With r²SCAN+U, we obtain for Cs2KMnF6 [I4/mmm] an average on-site force constant of Cs of 34 N/m, an average on-site force constant of K of 62 N/m, an average on-site force constant of Mn of 405 N/m and an average on-site force constant of F of 85 N/m.